Calculations on Sc3Zr (P-6m2) with DFT (r2SCAN) yield an electron count per formula unit in the interstitial region of 0.21.

With DFT (r2SCAN), we obtain for Ca5(PO4)3 (P63/m) an electron count per formula unit in the interstitial region of 0.45.

Calculations on BrORb5 (C2/c) with r2SCAN+rVV10 yield an electron count per formula unit in the interstitial region of 0.27.

Calculations on C2Hf4Si (Cmcm) with DFT (r2SCAN) yield an electron count per formula unit in the interstitial region of 0.03.

Calculations on At3Cl4Cs8 (C2/m) with r2SCAN+rVV10 yield an electron count per formula unit in the interstitial region of 0.40.

Calculations on ZnZr8 (I4/mmm) with DFT (r2SCAN) yield an electron count per formula unit in the interstitial region of 0.06.

Calculations on HfNZr2 (Cmc21) with DFT (r2SCAN) yield an electron count per formula unit in the interstitial region of 0.10.

Calculations on BiGe2Sr5 (I4/mcm) with DFT (r2SCAN) yield an electron count per formula unit in the interstitial region of 0.34.

Calculations on Ba6MgZn2 (Immm) with DFT (r2SCAN) yield an electron count per formula unit in the interstitial region of 0.39.